First-principles data

## FeAc2LiO6 in Fm-3m
r²SCAN+U results
unit cell volume (Z = 4): 474.0 Å³

## Mo2FeRbO8 in P-3m1
vdW-DF2 results
unit cell volume: 222.4 Å³
number of atoms in the cell: 12

## Cd2BiNaF8 in I4/mmm
r2SCAN results
unit cell volume: 324.7 Å³
number of formula units Z: 2

## Ni2LaPO in Cmcm
PBEsol results
unit cell volume: 267.3 Å³
number of formula units Z: 4

## zinc-blende ZnSe in F-43m
PBEsol results
unit cell volume: 179.2 Å³
number of atoms in the cell: 8
volume per atom: 22.40 Å³

## luzonite-type GaIn3As4 in P-43m
PBEsol results
unit cell volume (8 atoms): 214.5 Å³
volume per atom: 26.81 Å³

## LiO3Br in R3m
PBE results
unit cell volume (hexagonal axes): 260.2 Å³
number of atoms in the cell: 15

## B4Si in R-3m
PET-OMat-S (machine-learned potential) results
unit cell volume (hexagonal axes, 45 atoms): 406.4 Å³

## W5Ta3 in R32
PBEsol results
unit cell volume (hexagonal axes): 399.5 Å³
number of formula units Z: 3
volume per atom: 16.65 Å³

## ZrNiO3 in R-3
HSE06 results
unit cell volume (hexagonal axes): 341.5 Å³
number of atoms in the cell: 30

## GaS in R3m
r²SCAN+rVV10 results
unit cell volume (hexagonal axes): 257.9 Å³
number of formula units Z: 6
volume per atom: 21.49 Å³

## B2 AlIr in Pm-3m
MACE-MPA-0 (machine-learned potential) results
unit cell volume: 27.26 Å³
number of formula units Z: 1
volume per atom: 13.63 Å³